1. Co4AgRu5 (P4/mmm): PET-OMat-S (machine-learned potential) unit cell volume (Z = 1) 129.1 Å³
2. LaCoRuGe₂ (I4̄m2, No. 119): DFT (r2SCAN) unit cell volume (10 atoms) 179.7 Å³
3. C₈H₂₈Cl₈N₄O₂Sn (P1̄, No. 2): r2SCAN+rVV10 unit cell volume 515.1 Å³, number of formula units Z 1
4. Sn₃WO₆ (R3, No. 146): rev-vdW-DF2 unit cell volume (hexagonal axes, Z = 3) 525.3 Å³
5. ordered Hf₀.₅Zr₀.₅S₂ (P3m1, No. 156): r2SCAN+D3(BJ) unit cell volume (6 atoms) 136.2 Å³
6. Hg₃S₂Se (P6₃mc, No. 186): DFT (r2SCAN) (remark: doubtful) unit cell volume 327.9 Å³, number of atoms in the cell 12, volume per atom 27.33 Å³
7. AgGeSb (P6₃mc, No. 186): DFT (PBEsol) unit cell volume 134.1 Å³, number of atoms in the cell 6
8. BaV₆O₁₁ (P6₃/mmc, No. 194): HSEsol unit cell volume (Z = 2) 380.2 Å³
9. Li₂YScTe₄ (Imma, No. 74): SevenNet-l3i5 (machine-learned potential) unit cell volume (32 atoms) 878.9 Å³
10. Cs₂MnCl₆ (Fm3̄m, No. 225): r2SCAN+U+rVV10 unit cell volume (36 atoms) 1030 Å³
11. L12 Ni₃Pt: SevenNet-0 (machine-learned potential) unit cell volume 48.55 Å³, number of atoms in the cell 4
12. TiNi2Cd3 (Fd-3m): DFT (r2SCAN) unit cell volume 1539 Å³, number of formula units Z 16
13. NaAg₂InCl₆ (R3, No. 146): DFT (PBEsol) unit cell volume (hexagonal axes, 30 atoms) 710.2 Å³
14. Ir₄PdPt₃ (I4/mmm, No. 139): r2SCAN+rVV10 unit cell volume (16 atoms) 232.3 Å³
15. Sc₅Sb₄Se (I4/m, No. 87): DFT (PBEsol) unit cell volume 469.7 Å³, number of formula units Z 2
16. Bi₂ScS₄Cl (C2/m, No. 12): r2SCAN+rVV10 unit cell volume (Z = 2) 366.7 Å³
17. Ti₂BN (P2₁/m, No. 11): DFT (r2SCAN) unit cell volume (Z = 4) 164.3 Å³, volume per atom 10.27 Å³
18. Nb₁₀CuRh (C2/m, No. 12): DFT (r2SCAN) unit cell volume (Z = 2) 410.9 Å³
19. NaSrVF₆ (P2₁2₁2₁, No. 19): r2SCAN+U unit cell volume (Z = 4) 518.8 Å³
20. KCuH₂ (I4̄2d, No. 122): MS1 unit cell volume 219.2 Å³, number of formula units Z 4
21. Bi₂Se (P3̄m1, No. 164): r2SCAN+rVV10 unit cell volume (Z = 3) 285.5 Å³
22. Ru: GFN1-xTB (tight binding) unit cell volume (2 atoms) 28.14 Å³, volume per atom 14.07 Å³
23. HfGeO₄ (P4/mmm, No. 123): DFT (PBE) unit cell volume (6 atoms) 61.73 Å³, volume per atom 10.29 Å³
24. Ru₃PtGeSi₃ (P4mm, No. 99): PET-MAD-S 1.6 (machine-learned potential) unit cell volume 105.5 Å³, number of atoms in the cell 8, volume per atom 13.19 Å³
25. NiIrP (P4/nmm, No. 129): DFT (r2SCAN) unit cell volume 78.84 Å³, number of formula units Z 2, volume per atom 13.14 Å³
26. CoPt5Zn4 (P4/mmm): DFT (PBEsol) unit cell volume 137.9 Å³, number of atoms in the cell 10
27. MoRh (P4/mmm, No. 123): DFT (r2SCAN) unit cell volume (2 atoms) 28.98 Å³
28. Ni2AuAl5 (P2): EAM (force field) unit cell volume (Z = 1) 123.7 Å³
29. B₂NP (I4̄2d, No. 122): GFN1-xTB (tight binding) unit cell volume (16 atoms) 138.9 Å³
30. CuSeS (Pca21): DFT (PBE) unit cell volume 217.2 Å³, number of atoms in the cell 12
31. simple cubic Ge: DFT (PBE) unit cell volume 19.88 Å³, number of atoms in the cell 1
32. Mg₇OsMo₁₆O₅₆ (P1, No. 1): hybrid DFT (HSE06) unit cell volume (Z = 1) 1297 Å³